Simulation summary

Within DFT (r2SCAN), SrAl2Si2 (P63/mmc) (remark: metallic, and in good metals electrons carry most of the heat) is found to have a ratio of bulk modulus to shear modulus of 1.62, a longitudinal wave velocity of 6.30 km/s, a transverse wave speed c_T of 3.66 km/s, an average acoustic velocity of 4.06 km/s, a Debye temperature (Θ_D) of 428 K and a minimum lattice contribution to the thermal conductivity of 0.95 W/(m·K).
pyrophanite (manganese titanate) was studied in r2SCAN+U, where its ratio of bulk modulus to shear modulus equals 2.55, its longitudinal wave velocity equals 7.65 km/s, its transverse wave speed c_T equals 3.88 km/s, its average acoustic velocity equals 4.35 km/s, its Debye temperature (Θ_D) equals 584 K and its minimum lattice contribution to the thermal conductivity equals 1.7 W/(m·K).
triclinic C9H8O4S (P-1, triclinic) was studied in r2SCAN+rVV10, where its ratio of bulk modulus to shear modulus equals 2.51, its longitudinal wave velocity equals 3.88 km/s, its transverse wave speed c_T equals 1.98 km/s, its average acoustic velocity equals 2.22 km/s, its Debye temperature (Θ_D) equals 308 K and its minimum lattice contribution to the thermal conductivity equals 0.95 W/(m·K).
Within r2SCAN+rVV10, cubic Cs2LiEuBr6 (cesium lithium europium bromide) (Fm-3m, cubic) is found to have a ratio of bulk modulus to shear modulus of 1.99, a longitudinal wave velocity of 2.84 km/s, a transverse wave speed c_T of 1.56 km/s, an average acoustic velocity of 1.74 km/s, a Debye temperature (Θ_D) of 160 K and a minimum lattice contribution to the thermal conductivity of 0.32 W/(m·K).
Within DFT (r2SCAN), monoclinic Ba2Mg3Ag2 intermetallic (C2/m, monoclinic) (remark: metallic, and in good metals electrons carry most of the heat) is found to have a ratio of bulk modulus to shear modulus of 1.97, a longitudinal wave velocity of 3.28 km/s, a transverse wave speed c_T of 1.81 km/s, an average acoustic velocity of 2.01 km/s, a Debye temperature (Θ_D) of 193 K and a minimum lattice contribution to the thermal conductivity of 0.40 W/(m·K).
C8H10N14O4 (P-1) was studied in r2SCAN+rVV10, where its ratio of bulk modulus to shear modulus equals 2.16, its longitudinal wave velocity equals 4.04 km/s, its transverse wave speed c_T equals 2.16 km/s, its average acoustic velocity equals 2.41 km/s, its Debye temperature (Θ_D) equals 340 K and its minimum lattice contribution to the thermal conductivity equals 1.0 W/(m·K).
Within DFT (r2SCAN), tetragonal Sc2TiGaN (scandium titanium gallium nitride) (P4/mmm, tetragonal) (remark: metallic, and in good metals electrons carry most of the heat) is found to have a ratio of bulk modulus to shear modulus of 1.43, a longitudinal wave velocity of 7.29 km/s, a transverse wave speed c_T of 4.39 km/s, an average acoustic velocity of 4.85 km/s, a Debye temperature (Θ_D) of 576 K and a minimum lattice contribution to the thermal conductivity of 1.4 W/(m·K).
Within DFT (r2SCAN), monoclinic Co3Ir2 intermetallic (C2/m, monoclinic) (remark: metallic, and in good metals electrons carry most of the heat) is found to have a ratio of bulk modulus to shear modulus of 2.08, a longitudinal wave velocity of 4.85 km/s, a transverse wave speed c_T of 2.63 km/s, an average acoustic velocity of 2.93 km/s, a Debye temperature (Θ_D) of 376 K and a minimum lattice contribution to the thermal conductivity of 1.0 W/(m·K).
monoclinic La4Ni2In3 intermetallic (P2/m, monoclinic) was studied in DFT (r2SCAN) (remark: metallic, and in good metals electrons carry most of the heat), where its ratio of bulk modulus to shear modulus equals 2.47, its longitudinal wave velocity equals 3.38 km/s, its transverse wave speed c_T equals 1.73 km/s, its average acoustic velocity equals 1.94 km/s, its Debye temperature (Θ_D) equals 194 K and its minimum lattice contribution to the thermal conductivity equals 0.43 W/(m·K).
Within r2SCAN+U+rVV10, trigonal MnSn2I6 (manganese tin iodide) (P-31m, trigonal) is found to have a ratio of bulk modulus to shear modulus of 2.04, a longitudinal wave velocity of 2.28 km/s, a transverse wave speed c_T of 1.24 km/s, an average acoustic velocity of 1.38 km/s, a Debye temperature (Θ_D) of 122 K and a minimum lattice contribution to the thermal conductivity of 0.23 W/(m·K).
NbW8 (I4/mmm) was studied in DFT (r2SCAN) (remark: metallic, and in good metals electrons carry most of the heat), where its ratio of bulk modulus to shear modulus equals 2.06, its longitudinal wave velocity equals 5.27 km/s, its transverse wave speed c_T equals 2.86 km/s, its average acoustic velocity equals 3.19 km/s, its Debye temperature (Θ_D) equals 376 K and its minimum lattice contribution to the thermal conductivity equals 0.96 W/(m·K).
Within DFT (r2SCAN), monoclinic LiNd2IrO6 (lithium neodymium iridium oxide) (P21/c, monoclinic) is found to have a ratio of bulk modulus to shear modulus of 2.18, a longitudinal wave velocity of 4.96 km/s, a transverse wave speed c_T of 2.65 km/s, an average acoustic velocity of 2.96 km/s, a Debye temperature (Θ_D) of 384 K and a minimum lattice contribution to the thermal conductivity of 1.1 W/(m·K).
Within DFT (r2SCAN), rhombohedral HfZrZn17 intermetallic (R3m, rhombohedral) (remark: metallic, and in good metals electrons carry most of the heat) is found to have a ratio of bulk modulus to shear modulus of 1.62, a longitudinal wave velocity of 4.97 km/s, a transverse wave speed c_T of 2.90 km/s, an average acoustic velocity of 3.21 km/s, a Debye temperature (Θ_D) of 391 K and a minimum lattice contribution to the thermal conductivity of 1.0 W/(m·K).
Within DFT (r2SCAN), Sr3Ag2Al9 (Immm) (remark: metallic, and in good metals electrons carry most of the heat) is found to have a ratio of bulk modulus to shear modulus of 1.26, a longitudinal wave velocity of 5.57 km/s, a transverse wave speed c_T of 3.46 km/s, an average acoustic velocity of 3.81 km/s, a Debye temperature (Θ_D) of 407 K and a minimum lattice contribution to the thermal conductivity of 0.90 W/(m·K).
Within DFT (r2SCAN), Rb3V5O14 (P31m) is found to have a ratio of bulk modulus to shear modulus of 1.89, a longitudinal wave velocity of 4.50 km/s, a transverse wave speed c_T of 2.51 km/s, an average acoustic velocity of 2.79 km/s, a Debye temperature (Θ_D) of 331 K and a minimum lattice contribution to the thermal conductivity of 0.84 W/(m·K).
Within DFT (r2SCAN), orthorhombic Y6Ag5Au intermetallic (Cmmm, orthorhombic) (remark: metallic, and in good metals electrons carry most of the heat) is found to have a ratio of bulk modulus to shear modulus of 2.48, a longitudinal wave velocity of 3.97 km/s, a transverse wave speed c_T of 2.03 km/s, an average acoustic velocity of 2.28 km/s, a Debye temperature (Θ_D) of 236 K and a minimum lattice contribution to the thermal conductivity of 0.54 W/(m·K).
Within DFT (r2SCAN), tetragonal Y7Zn intermetallic (P4/mmm, tetragonal) (remark: metallic, and in good metals electrons carry most of the heat) is found to have a ratio of bulk modulus to shear modulus of 1.54, a longitudinal wave velocity of 4.14 km/s, a transverse wave speed c_T of 2.45 km/s, an average acoustic velocity of 2.71 km/s, a Debye temperature (Θ_D) of 258 K and a minimum lattice contribution to the thermal conductivity of 0.51 W/(m·K).
monoclinic Y2CoF8 (yttrium cobalt fluoride) (C2/m, monoclinic) was studied in r2SCAN+U, where its ratio of bulk modulus to shear modulus equals 2.38, its longitudinal wave velocity equals 5.59 km/s, its transverse wave speed c_T equals 2.90 km/s, its average acoustic velocity equals 3.24 km/s, its Debye temperature (Θ_D) equals 409 K and its minimum lattice contribution to the thermal conductivity equals 1.1 W/(m·K).
triclinic CaCrC2O6 (P-1, triclinic) was studied in r2SCAN+U, where its ratio of bulk modulus to shear modulus equals 2.37, its longitudinal wave velocity equals 6.48 km/s, its transverse wave speed c_T equals 3.37 km/s, its average acoustic velocity equals 3.77 km/s, its Debye temperature (Θ_D) equals 501 K and its minimum lattice contribution to the thermal conductivity equals 1.5 W/(m·K).
trigonal Ba3Mg2Au4Zn2 intermetallic (P-3m1, trigonal) was studied in DFT (r2SCAN) (remark: metallic, and in good metals electrons carry most of the heat), where its ratio of bulk modulus to shear modulus equals 4.97, its longitudinal wave velocity equals 2.70 km/s, its transverse wave speed c_T equals 1.07 km/s, its average acoustic velocity equals 1.22 km/s, its Debye temperature (Θ_D) equals 119 K and its minimum lattice contribution to the thermal conductivity equals 0.29 W/(m·K).
cubic PdAu intermetallic (Pm-3m, cubic) was studied in DFT (r2SCAN) (remark: metallic, and in good metals electrons carry most of the heat), where its ratio of bulk modulus to shear modulus equals 4.97, its longitudinal wave velocity equals 3.68 km/s, its transverse wave speed c_T equals 1.47 km/s, its average acoustic velocity equals 1.66 km/s, its Debye temperature (Θ_D) equals 195 K and its minimum lattice contribution to the thermal conductivity equals 0.57 W/(m·K).
Within r2SCAN+rVV10, hexagonal Sr3BiN (strontium bismuth nitride) (P63/mmc, hexagonal) is found to have a ratio of bulk modulus to shear modulus of 1.91, a longitudinal wave velocity of 3.24 km/s, a transverse wave speed c_T of 1.80 km/s, an average acoustic velocity of 2.01 km/s, a Debye temperature (Θ_D) of 194 K and a minimum lattice contribution to the thermal conductivity of 0.40 W/(m·K).
triclinic C7H7NO3 (P-1, triclinic) was studied in r2SCAN+rVV10, where its ratio of bulk modulus to shear modulus equals 2.35, its longitudinal wave velocity equals 3.65 km/s, its transverse wave speed c_T equals 1.90 km/s, its average acoustic velocity equals 2.13 km/s, its Debye temperature (Θ_D) equals 300 K and its minimum lattice contribution to the thermal conductivity equals 0.93 W/(m·K).
Within DFT (r2SCAN), HfZr3C2 (P-3m1) (remark: metallic, and in good metals electrons carry most of the heat) is found to have a ratio of bulk modulus to shear modulus of 2.28, a longitudinal wave velocity of 5.06 km/s, a transverse wave speed c_T of 2.66 km/s, an average acoustic velocity of 2.97 km/s, a Debye temperature (Θ_D) of 343 K and a minimum lattice contribution to the thermal conductivity of 0.87 W/(m·K).